Cd<sub>3</sub>ZnTe<sub>4</sub> (I-42m), evaluated at temperature T = 300 K by r2SCAN+rVV10 => κ<sub>L</sub> along a 4.4 W/mK, b-axis lattice thermal conductivity 4.4 W/mK, lattice thermal conductivity κ<sub>l</sub> in the c direction 3.9 W/mK
Cs<sub>2</sub>MnSnTe<sub>4</sub> (Fddd), evaluated at temperature T = 300 K by r2SCAN+rVV10 => κ<sub>L</sub> along a 0.78 W/mK, b-axis lattice thermal conductivity 0.34 W/mK, lattice thermal conductivity κ<sub>l</sub> in the c direction 0.27 W/mK